Calculated properties

formula & space group & method & result \\
\hline
Zn3Al3Sb2AsSe3 & Cm, No. 8 & vdW-DF3-opt2 & unit cell volume 603.4 Å³; number of atoms in the cell 24; volume per atom 25.14 Å³ \\
PrSn & Pm-3m, No. 221 & DFT-PBE & unit cell volume 60.50 Å³; number of formula units Z 1; volume per atom 30.25 Å³ \\
CoNi2Sn4 & R-3m, No. 166 & DFT (r2SCAN) & unit cell volume (hexagonal axes) 381.6 Å³; number of atoms in the cell 21; volume per atom 18.17 Å³ \\
PtTi & P2_13, No. 198 & EAM (force field) & volume of the conventional unit cell (8 atoms) 133.0 Å³ \\
Cu5Fe & Cmmm & r2SCAN+rVV10 & cell volume 138.2 Å³; number of atoms in the cell 12 \\
LaY & R-3m & DFT-PBE & unit cell volume (hexagonal axes) 206.9 Å³; number of atoms in the cell 6 \\
Au2Sn3Pb & Pn-3m, No. 224 & PET-OMat-S (machine-learned potential) & cell volume (Z = 2) 323.7 Å³ \\
ordered Hf0.25Ti0.75O2 & Immm, No. 71 & PBE+U & volume of the conventional unit cell (48 atoms) 548.4 Å³ \\
Lu2RuO5 & C2/m & hybrid DFT (HSE06) & volume of the unit cell 402.2 Å³; number of atoms in the cell 32 \\
InAl2GaAsP3 & Pm, No. 6 & DFT-PBEsol & cell volume 177.0 Å³; number of formula units Z 1; volume per atom 22.12 Å³ \\
GeSiO4 & P6_3, No. 173 & DFT-PBE & volume of the conventional unit cell 204.3 Å³; number of formula units Z 2 \\
Mn2As & P4/nmm & DFT (r2SCAN) & cell volume 94.14 Å³; number of atoms in the cell 6 \\
Li5(HF2)F4 & C2 & hybrid DFT (HSE06) & cell volume 206.6 Å³; number of formula units Z 2; volume per atom 8.610 Å³ \\
Ba4GeTe2 & I-42d, No. 122 & r2SCAN+rVV10 & unit cell volume (Z = 4) 1100 Å³; volume per atom 39.27 Å³ \\
Sc2S & P6_3/mmc, No. 194 & DFT-PBEsol & volume of the conventional unit cell 120.7 Å³; number of formula units Z 2 \\
Sn2VMo2Se10 & P-3m1, No. 164 & rVV10 & unit cell volume (Z = 1) 353.0 Å³ \\
ordered KCl0.2I0.8 & Immm, No. 71 & DFT (r2SCAN) & volume of the unit cell (20 atoms) 837.6 Å³ \\
2H-Si & - & DFT (LDA) & unit cell volume 78.22 Å³; number of atoms in the cell 4 \\
Ba2SrTi3O9 & P-3m1, No. 164 & DFT-PBEsol & unit cell volume 187.5 Å³; number of formula units Z 1 \\
SnGeSi & Imm2, No. 44 & DFT-PBE & volume of the conventional unit cell 318.4 Å³; number of formula units Z 4 \\
AuTeI & P21/c & rVV10 & conventional cell volume 405.7 Å³; number of formula units Z 4 \\
AlZnSn & P6_3mc, No. 186 & DFT-PBEsol & volume of the unit cell (6 atoms) 124.8 Å³ \\
ScInO3 & Pm-3m & DFT-PBE & volume of the conventional unit cell (Z = 1) 67.05 Å³ \\
Na2TlGaS4 & I-4 & DFT (r2SCAN) & unit cell volume 404.8 Å³; number of atoms in the cell 16 \\